First-principles data

Q: What does DFT (r2SCAN) give for Ta3Nb3Ir2 [R32]?
A: The mean Bader charge (Ta) is 0.75 e, the mean Bader charge (Nb) is 0.78 e and the mean Bader charge (Ir) is -2.30 e.

Q: What does DFT (r2SCAN) give for orthorhombic TlCaBiO4 [Imma]?
A: The mean Bader charge (Tl) is 1.55 e, the mean Bader charge (Ca) is 1.59 e, the mean Bader charge (Bi) is 1.89 e and the mean Bader charge (O) is -1.26 e.

Task: estimate the DFT (r2SCAN) result for orthorhombic Ti6MnCo5 [Immm].
Answer: mean Bader charge (Ti) 1.30 e, mean Bader charge (Mn) -1.20 e and mean Bader charge (Co) -1.32 e

Task: estimate the r2SCAN+rVV10 result for orthorhombic BiSn5Se7 [Cmcm].
Answer: mean Bader charge (Bi) 1.08 e, mean Bader charge (Sn) 0.97 e and mean Bader charge (Se) -0.85 e

Task: estimate the DFT (r2SCAN) result for cubic NaYbIrH6 [F-43m].
Answer: mean Bader charge (Na) 0.85 e, mean Bader charge (Yb) 1.56 e, mean Bader charge (Ir) -0.09 e and mean Bader charge (H) -0.39 e

Task: estimate the DFT (r2SCAN) result for tetragonal V4Ru5Zn [P4/mmm].
Answer: mean Bader charge (V) 1.15 e, mean Bader charge (Ru) -0.97 e and mean Bader charge (Zn) 0.25 e

Q: What does r2SCAN+rVV10 give for α-AuSe [C2/m]?
A: The mean Bader charge (Au) is 0.09 e and the mean Bader charge (Se) is -0.09 e.

Task: estimate the DFT (r2SCAN) result for tetragonal ScMg2Zr [P4/mmm].
Answer: mean Bader charge (Sc) 0.96 e and mean Bader charge (Zr) -2.12 e

Q: What does DFT (r2SCAN) give for orthorhombic Nb12Rh3Ir [Pmmm]?
A: The mean Bader charge (Nb) is 0.64 e, the mean Bader charge (Rh) is -1.82 e and the mean Bader charge (Ir) is -2.28 e.

Task: estimate the DFT (r2SCAN) result for hexagonal Zr3NiRhCuAl3 [P-6].
Answer: mean Bader charge (Zr) 1.52 e, mean Bader charge (Ni) -3.02 e, mean Bader charge (Rh) -2.65 e, mean Bader charge (Cu) -1.77 e and mean Bader charge (Al) 0.96 e

Task: estimate the DFT (r2SCAN) result for RhAu8 [I4/mmm].
Answer: mean Bader charge (Rh) 0.13 e and mean Bader charge (Au) -0.02 e

Q: What does DFT (r2SCAN) give for orthorhombic UVB4 [Pbam]?
A: The mean Bader charge (U) is 1.62 e, the mean Bader charge (V) is 1.09 e and the mean Bader charge (B) is -0.68 e.